Computed values

Q: What does MACE-MPA-0 (machine-learned potential) give for CoPdCu2N in P4/mmm?
A: The V/N is 11.3 Å^3/atom.

Q: What does r2SCAN+rVV10 give for Sn3GeSe4 in Pm?
A: The elastic stiffness constant C46 is 1.7 GPa.

Q: What does r2SCAN give for CuAgAu6 in P4/mmm?
A: The volume-normalised absorption cross-section of a small spherical particle in water over 400–700 nm is 32 μm²/μm³ and the volume-normalised absorption cross-section of a small spherical particle in water over 700–1350 nm is 0.80 μm²/μm³.

Task: estimate the r2SCAN result for Sb substituting for Si at the Si(001)/SiO2 interface (dimer-containing model) (1.69×10¹⁴ atoms/cm²) (remark: a nearly equal site gives another shift; energies inside the oxide are probably several eV too high; an idealized interface; this method failed its lab check).
Answer: energy change on moving the impurity from the main interface site to the O site in the bulk of SiO2 1.24 eV

Q: What does r2SCAN+rVV10 give for Zn2Sn2SbP3 in C2?
A: The splitting of the top two valence bands is 0.04 eV.

Q: What does r2SCAN give for RbK2AgO2 in Pnnm?
A: The E_above_hull is 5 meV atom⁻¹, the atomisation energy per atom is 2.88 eV per atom and the density is 3.60 g/cc.

Task: estimate the r2SCAN result for Ti4V9Al11 in Cmmm.
Answer: EFG V_zz (Ti) -1.57 ×10²¹ V/m², η_Q(Ti) 0.72, Ti quadrupolar coupling magnitude 9.37 MHz and highest ν_NQR(Ti) 1.90 MHz

Q: What does r2SCAN+rVV10 give for K2InGaBr4 in P2/m?
A: The electron effective mass along the b axis is 0.39 m_0, the m_e*[001] is 0.40 m_0 and the m_e* (⊥ bc) is 0.84 m_0.

Task: estimate the PBEsol result for K2YTlI6 in R3.
Answer: minimum optical phonon frequency ω_min at the Γ point (imaginary modes negative) 27.36 cm⁻¹, ⟨ε_∞⟩ 3.950, isotropically averaged refractive index n(λ → ∞) 1.987 and birefringence Δn (n_e − n_o) 0.004

Q: What does r2SCAN give for triclinic BiTaO4?
A: The effective mass of electrons is 1.40 m_0.

Task: estimate the r2SCAN result for La2Au4ZnGa3 in P-4m2.
Answer: Re ε_r at 633 nm wavelength -5.7 and imaginary part of the relative permittivity at 633 nm 16

Q: What does PBEsol give for Ti2Ag in I4/mmm (uniaxial strain ε = -1.5% along [001])?
A: The minimum optical phonon frequency ω_min at the Γ point (imaginary modes negative) is 135.0 cm⁻¹.

Q: What does PBEsol give for AlF3 in Pm-3m?
A: The minimum optical phonon frequency ω_min at the Γ point (imaginary modes negative) is 216.6 cm⁻¹, the ⟨ε_∞⟩ is 1.915, the isotropically averaged refractive index n(λ → ∞) is 1.384 and the birefringence Δn (n_e − n_o) is 0.000.
Measurements on AlF3 (R-3c) find a refractive index of 1.376.

Q: What does r2SCAN + SOC give for Ca2GaGeN in P21/m (remark: The undoped crystal's own electrons and holes change the coefficient by 10 μV/K or more up to 10¹⁹ per cm³ at 300 K, up to 10¹⁹ at 600 K and up to 10²⁰ at 900 K, and the second set's often at heavier doping and lower temperature too. Those values hang on the gap, and on giving electrons and holes the same relaxation time. r2SCAN usually makes a gap too narrow. HSE06 gives these bands a gap of 0.42 eV)?
A: The undoped electrical conductivity over relaxation time at 300 K is 0.44 ×10¹⁸ per Ω m s, the undoped electrical conductivity over relaxation time at 600 K is 3.1 ×10¹⁸ per Ω m s and the undoped electrical conductivity over relaxation time at 900 K is 7.5 ×10¹⁸ per Ω m s.

Task: estimate the HSE06 + SOC result for holes in K3(SeO4)F in I4/mcm.
Answer: maximum PF/τ at 300 K 23 ×10¹⁰ W/(m K² s), maximum PF/τ at 600 K 29 ×10¹⁰ W/(m K² s) and maximum PF/τ at 900 K 27 ×10¹⁰ W/(m K² s)

Q: What does r2SCAN with HSE06 band edges give for Mo_{Ti} in anatase (TiO2) (at the allowed chemical potentials that minimize its formation energy) (remark: further charges may be stable)?
A: The formation energy E_f of the defect with charge +2 for a Fermi level at the top of the valence band is -5.27 eV, the formation energy E_f of the defect with charge +1 for a Fermi level at the top of the valence band is -2.38 eV and the formation energy E_f of the defect with charge 0 for a Fermi level at the top of the valence band is 1.03 eV.